Computed values

compound  space group  system  method  remark  result  lab value
Y0.75In1.25O3  #206  disordered solid solution  DFT (r2SCAN)  -  mixing energy 32.0 meV/atom; solid-solution interaction parameter W 0.341 eV per shared site; ρ_calc 6.21 g/cc; volume expansion relative to Vegard's rule 0.3 %  -
MnSe  #36  -  hybrid DFT (HSE06)  -  net magnetization 0.00 μB per atom  -
CuGeBi2  #122  -  MACE-MPA-0 (machine-learned potential)  -  single-crystal elastic constant C44 4.59 GPa; Poisson's ratio νH in the Hill approximation 0.448; isotropic aggregate VP 2.571 km s⁻¹; polycrystalline transverse sound velocity 0.792 km s⁻¹; θD^el 86.07 K  -
LiNdTi2O6  #26  -  DFT (r2SCAN)  -  mean Li Bader volume 3.5 Å3; mean Nd Bader volume 15.0 Å3; mean Ti Bader volume 7.0 Å3; mean O Bader volume 13.3 Å3  -
NiPt3Se8  #166  -  hybrid DFT (HSE06)  -  calculated band gap with SOC 0.00 eV  -
BaAg2Se2  #139  -  DFT (r2SCAN)  -  bulk modulus K 53 GPa  -
LiSiON  #29  -  DFT (r2SCAN)  without LO-TO splitting  maximum zone-center phonon frequency (no LO-TO splitting) 1051 cm-1  -
BiI3-type FeCl3  -  T = 600 K  r²SCAN+U+rVV10  -  lattice thermal conductivity κL in the a direction 2.2 W m⁻¹ K⁻¹; b-axis lattice thermal conductivity 2.2 W m⁻¹ K⁻¹  -
SrPuGe  #129  -  DFT (r2SCAN)  -  wavelength at the reflectance minimum 690 nm; reflectance at the dip 33 %  -
VRuIr2  #40  Mössbauer hyperfine parameters of 193Ir  DFT (r2SCAN)  -  average Mössbauer isomer shift (IS) referenced to iridium metal 1.00 mm/s  -
Mn3Pt7  C2/m  -  DFT (r2SCAN)  -  volume per atom 14.9 A^3/atom  -
MgCoP4O12  #15  (001) surface, O termination above O and O and, on the other side, 2 O termination above O  r²SCAN+U  -  average surface energy 0.92 J m-2; filled surface-state level above Ev 0.21 eV; surface LUMO depth below the bulk conduction band minimum 0.17 eV; average isotropic surface stress (positive = tensile) -0.2 N/m  -
Zr3Ni2RhAl3  #189  -  DFT (r2SCAN)  -  nearest-neighbour Rh–Al distance 2.52 Å; nearest-neighbour Ni–Al distance 2.60 Å; nearest-neighbour Zr–Ni distance 2.74 Å  -
VRh2Pt  #40  -  DFT (r2SCAN)  -  ρλ product along the least favorable axis 12.8 ×10⁻¹⁶ Ω m²  -
Y2GeO4(CO3)  P-1  electrons  r²SCAN + SOC  -  peak relaxation-time-normalized power factor at 300 K with S at least 100 μV K⁻¹ in absolute value 3.3 ×10¹⁰ W/(m K² s)  -
GaAlBi2  #160  -  r²SCAN+rVV10  -  C11 84.7 GPa; C12 29.0 GPa; C13 23.4 GPa; C33 89.7 GPa; C44 22.3 GPa; C14 -7.5 GPa  -
Mn2Ga  #139  -  DFT (r2SCAN)  -  3d-projected electron count per Mn site in the occupied bands 5.6; band center ε_3d − EF of occupied Mn states -3.19 eV; 4s-projected electron count per Ga site in the occupied bands 1.2; band center ε_4s − EF of occupied Ga states -7.19 eV; 4p-projected electron count per Ga site in the occupied bands 2.7; band center ε_4p − EF of occupied Ga states -3.82 eV  -
L12 Ni3Sn  Pm-3m  Ge substituting for Ni, 1 in 24  r²SCAN+rVV10  -  energy of substitution 0.80 eV  -
Ca3In2(SeO3)6  #167  -  DFT (r2SCAN)  -  formation energy -1.65 eV/atom  -
YCo3Ni2  P6/mmm  -  DFT (r2SCAN)  -  net magnetization 0.96 μB per atom  -
Rb2PuO3  #12  -  DFT (r2SCAN)  -  convex hull distance ΔE_hull 0.0 meV/atom; E_coh 4.68 eV/atom; ρ_calc 6.79 g/cc; formation energy with SOC -2.494 eV/atom  -
Sc2TiCu  #123  -  DFT (r2SCAN)  -  C11 122 GPa; C12 36.2 GPa; C13 69.3 GPa; C33 91.1 GPa; C44 45.1 GPa; C66 34.9 GPa  -
TaNb12Al3  #47  -  DFT (r2SCAN)  -  ρλ product along the least favorable axis 15.2 ×10⁻¹⁶ Ω m²  -
Al4SiO8  C2/m  -  hybrid DFT (HSE06)  -  optical permittivity ε_opt 2.87; refraction index 1.70; Δn 0.048; sub-bandgap reflectance 0.067; electronic polarizability 11.3 Å³ per formula unit  Al4SiO8 (2:1 mullite, Pbam): refractive index 1.66 (approximate average index)